compound & space group & system & method & formation energy with Fermi level at valence band top (charge 0) [eV] \\
\hline
triclinic ordered Ga1.75Al0.25O3 & P-1, #2 & Al on the Ga site (AlGa), Wyckoff position 2i (0.09, 0.09, 0.7), at the chemical potential limit that most favours the defect & r²SCAN with HSE06 band edges & 0.00 \\